{"formula": "B6 Co2 La5", "sg": "R-3m", "xc": "r2SCAN", "electronic density of states at the Fermi level N(E_F) [per eV per atom]": 0.43}
{"formula": "O4 Si1 Zr1", "sg": "I41/amd", "case": "yttrium incorporated on the zirconium sublattice next to lanthanum incorporated on the zirconium sublattice (Y_Zr–La_Zr)", "xc": "HSE06", "remark": "a lower state of La_Zr–Y_Zr(+1) may be missing", "(+/0) donor level above the valence band [eV]": 0.19, "(+/0) donor level below the conduction band [eV]": 6.26}